Calculated properties

When AlV4Mo5 (space group P4/mmm) (in the unit cell of AlNb4Mo5) is calculated with OFR2, the DOS within ~0.2 eV of EF is 1.200 states/eV per atom.